Calculated properties

At the r2SCAN+rVV10 level, hexagonal TiTe2 in P63mc, hexagonal shows a reflectance (450 nm) of 36 %, a reflectance (550 nm) of 36 %, a reflectance (633 nm) of 30 % and a reflectance (650 nm) of 31 %.
According to DFT-r2SCAN, orthorhombic Ca3Ni3In in Cmcm, orthorhombic has a reflectance (450 nm) of 53 %, a reflectance (550 nm) of 55 %, a reflectance (633 nm) of 56 % and a reflectance (650 nm) of 57 %.
According to DFT-r2SCAN, RhPd5In6 in Cmmm has a reflectance (450 nm) of 41 %, a reflectance (550 nm) of 36 %, a reflectance (633 nm) of 45 % and a reflectance (650 nm) of 51 %.
At the DFT-r2SCAN level, orthorhombic NbPdAl in Cmcm, orthorhombic shows a reflectance (450 nm) of 50 %, a reflectance (550 nm) of 52 %, a reflectance (633 nm) of 57 % and a reflectance (650 nm) of 58 %.
At the DFT-r2SCAN level, monoclinic Ac2AgIn3 in Cm, monoclinic shows a reflectance (450 nm) of 55 %, a reflectance (550 nm) of 55 %, a reflectance (633 nm) of 53 % and a reflectance (650 nm) of 53 %.
At the DFT-r2SCAN level, tetragonal ThPtSi in I41md, tetragonal shows a reflectance (450 nm) of 43 %, a reflectance (550 nm) of 44 %, a reflectance (633 nm) of 41 % and a reflectance (650 nm) of 41 %.
At the r2SCAN+rVV10 level, tetragonal La2Te in I4/mmm, tetragonal shows a reflectance (450 nm) of 37 %, a reflectance (550 nm) of 56 %, a reflectance (633 nm) of 61 % and a reflectance (650 nm) of 62 %.
At the DFT-r2SCAN level, tetragonal Hf3Zn2Al in P4/mmm, tetragonal shows a reflectance (450 nm) of 50 %, a reflectance (550 nm) of 53 %, a reflectance (633 nm) of 54 % and a reflectance (650 nm) of 55 %.
At the DFT-r2SCAN level, monoclinic Rh6PtZn in C2/m, monoclinic shows a reflectance (450 nm) of 74 %, a reflectance (550 nm) of 78 %, a reflectance (633 nm) of 80 % and a reflectance (650 nm) of 80 %.
At the DFT-r2SCAN level, cubic SrZn in Pm-3m, cubic shows a reflectance (450 nm) of 63 %, a reflectance (550 nm) of 62 %, a reflectance (633 nm) of 61 % and a reflectance (650 nm) of 60 %.
At the DFT-r2SCAN level, Rh2In2Sn in P4/mbm shows a reflectance (450 nm) of 46 %, a reflectance (550 nm) of 51 %, a reflectance (633 nm) of 55 % and a reflectance (650 nm) of 55 %.
At the DFT-r2SCAN level, SrAuZnGa2 in I-4m2 shows a reflectance (450 nm) of 50 %, a reflectance (550 nm) of 57 %, a reflectance (633 nm) of 58 % and a reflectance (650 nm) of 58 %.
According to DFT-r2SCAN, orthorhombic CaPt5As2 in Immm, orthorhombic has a reflectance (450 nm) of 45 %, a reflectance (550 nm) of 51 %, a reflectance (633 nm) of 52 % and a reflectance (650 nm) of 52 %.
At the DFT-r2SCAN level, trigonal FeCo2 in P-3m1, trigonal shows a reflectance (450 nm) of 49 %, a reflectance (550 nm) of 52 %, a reflectance (633 nm) of 55 % and a reflectance (650 nm) of 55 %.
According to DFT-r2SCAN, SrNiSi3 in I4mm has a reflectance (450 nm) of 55 %, a reflectance (550 nm) of 48 %, a reflectance (633 nm) of 48 % and a reflectance (650 nm) of 48 %.
According to DFT-r2SCAN, hexagonal RuBe2 in P63/mmc, hexagonal has a reflectance (450 nm) of 61 %, a reflectance (550 nm) of 64 %, a reflectance (633 nm) of 65 % and a reflectance (650 nm) of 66 %.
According to DFT-r2SCAN, Ba2SrCaAu in P4/mmm has a reflectance (450 nm) of 51 %, a reflectance (550 nm) of 65 %, a reflectance (633 nm) of 75 % and a reflectance (650 nm) of 76 %.
According to r2SCAN+rVV10, Y6Rh2AsTe3 in C2/m has a reflectance (450 nm) of 41 %, a reflectance (550 nm) of 40 %, a reflectance (633 nm) of 36 % and a reflectance (650 nm) of 37 %.
At the DFT-r2SCAN level, rhombohedral Ba2Au2Zn15 in R-3m, rhombohedral shows a reflectance (450 nm) of 70 %, a reflectance (550 nm) of 71 %, a reflectance (633 nm) of 68 % and a reflectance (650 nm) of 68 %.
At the DFT-r2SCAN level, hexagonal Np2Sb in P63/mmc, hexagonal shows a reflectance (450 nm) of 50 %, a reflectance (550 nm) of 53 %, a reflectance (633 nm) of 53 % and a reflectance (650 nm) of 53 %.
At the DFT-r2SCAN level, tetragonal Ba3Au2In in P4/mmm, tetragonal shows a reflectance (450 nm) of 44 %, a reflectance (550 nm) of 48 %, a reflectance (633 nm) of 53 % and a reflectance (650 nm) of 54 %.
According to r2SCAN+rVV10, hexagonal La2PtSe in P63/mmc, hexagonal has a reflectance (450 nm) of 26 %, a reflectance (550 nm) of 22 %, a reflectance (633 nm) of 28 % and a reflectance (650 nm) of 29 %.
At the DFT-r2SCAN level, tetragonal Ca2PtCu3Ga4 in P-4m2, tetragonal shows a reflectance (450 nm) of 65 %, a reflectance (550 nm) of 73 %, a reflectance (633 nm) of 75 % and a reflectance (650 nm) of 74 %.
At the DFT-r2SCAN level, LaPt2Ga in P63/mmc shows a reflectance (450 nm) of 45 %, a reflectance (550 nm) of 42 %, a reflectance (633 nm) of 51 % and a reflectance (650 nm) of 54 %.
According to DFT-r2SCAN, monoclinic Ba2Pd6AlSn in C2/m, monoclinic has a reflectance (450 nm) of 54 %, a reflectance (550 nm) of 52 %, a reflectance (633 nm) of 51 % and a reflectance (650 nm) of 50 %.
According to DFT-r2SCAN, tetragonal Sc4RhPd3 in P4/mmm, tetragonal has a reflectance (450 nm) of 23 %, a reflectance (550 nm) of 43 %, a reflectance (633 nm) of 54 % and a reflectance (650 nm) of 56 %.
According to DFT-r2SCAN, orthorhombic La3PtAu2 in Immm, orthorhombic has a reflectance (450 nm) of 34 %, a reflectance (550 nm) of 86 %, a reflectance (633 nm) of 83 % and a reflectance (650 nm) of 81 %.
According to DFT-r2SCAN, Sr5Ca2Sn3N2 in Cmmm has a reflectance (450 nm) of 39 %, a reflectance (550 nm) of 39 %, a reflectance (633 nm) of 37 % and a reflectance (650 nm) of 37 %.
At the r2SCAN+rVV10 level, monoclinic Ba2AuGaP in P21/m, monoclinic shows a reflectance (450 nm) of 40 %, a reflectance (550 nm) of 32 %, a reflectance (633 nm) of 29 % and a reflectance (650 nm) of 31 %.
At the DFT-r2SCAN level, Ca3PdIn3Si2 in P-62m shows a reflectance (450 nm) of 53 %, a reflectance (550 nm) of 58 %, a reflectance (633 nm) of 55 % and a reflectance (650 nm) of 53 %.
According to DFT-r2SCAN, tetragonal YPd2Sn2 in P4/nmm, tetragonal has a reflectance (450 nm) of 42 %, a reflectance (550 nm) of 48 %, a reflectance (633 nm) of 58 % and a reflectance (650 nm) of 62 %.
According to DFT-r2SCAN, tetragonal Tc3P in I-42m, tetragonal has a reflectance (450 nm) of 62 %, a reflectance (550 nm) of 64 %, a reflectance (633 nm) of 63 % and a reflectance (650 nm) of 64 %.